First-principles data

tetragonal RbGeO (I4/mmm, no. 139), pressure: 2 GPa by optB88-vdW -> D(E) averaged from about 0.2 eV below to about 0.2 eV above EF 0.192 states/eV per atom
orthorhombic Ta5Bi (Cmmm, no. 65), constrained to the Zr5Bi lattice by DFT-PBEsol -> D(E) averaged from about 0.2 eV below to about 0.2 eV above EF 1.076 states/eV per atom
tetragonal LaAg2Al2 (I4/mmm, no. 139), pressure: 1.5 GPa by OFR2 -> D(E) averaged from about 0.2 eV below to about 0.2 eV above EF 0.608 states/eV per atom
tetragonal Ba2ScBiN6 (P4/mmm, no. 123), under uniaxial strain of +0.8% in the [110] direction by MGGAC -> D(E) averaged from about 0.2 eV below to about 0.2 eV above EF 1.047 states/eV per atom
Zn2Y (Fd-3m) by DFT-HSE06 -> D(E) averaged from about 0.2 eV below to about 0.2 eV above EF 0.428 states/eV per atom
Ta2FeIr3 (Cmmm), on the lattice of V2FeIr3 by r2SCAN+rVV10 -> D(E) averaged from about 0.2 eV below to about 0.2 eV above EF 0.401 states/eV per atom
cubic MnCo2Ge (Fm-3m, no. 225), -1% (111) biaxial strain by TM -> D(E) averaged from about 0.2 eV below to about 0.2 eV above EF 0.318 states/eV per atom, mean carrier speed at the Fermi energy 5.042 10⁵ m/s, spin polarization around the Fermi energy 99.24 %, highest spin magnetic moment among all atomic sites 3.002 Bohr magnetons; vs experiment: unstrained MnCo2Ge (L21, Fm-3m): ordered moment = 3.6 μB (for Mn)
rhombohedral Ca2CoPt3 (R-3m, no. 166) by SCAN+rVV10 (remark: not the ground state) -> D(E) averaged from about 0.2 eV below to about 0.2 eV above EF 0.522 states/eV per atom, spin polarization around the Fermi energy 19.03 %, highest spin magnetic moment among all atomic sites 1.792 Bohr magnetons
monoclinic Ni3CoSn3 (Cm, no. 8) by DFT-PBEsol -> D(E) averaged from about 0.2 eV below to about 0.2 eV above EF 0.818 states/eV per atom, spin polarization around the Fermi energy -33.53 %, highest spin magnetic moment among all atomic sites 1.253 Bohr magnetons
tetragonal Mg2Y3Hf (P4/mmm, no. 123) by DFT-HSE06 -> D(E) averaged from about 0.2 eV below to about 0.2 eV above EF 0.587 states/eV per atom
tetragonal SmCoGe (P4/nmm, no. 129), constrained to the SmCoSi lattice by DFT-PBEsol -> D(E) averaged from about 0.2 eV below to about 0.2 eV above EF 3.149 states/eV per atom, spin polarization around the Fermi energy 78.13 %, highest spin magnetic moment among all atomic sites 5.500 Bohr magnetons
tetragonal Ag6CdGa (P4/mmm, no. 123), constrained to the Ag6ZnGa lattice by r2SCAN+SOC -> D(E) averaged from about 0.2 eV below to about 0.2 eV above EF 0.294 states/eV per atom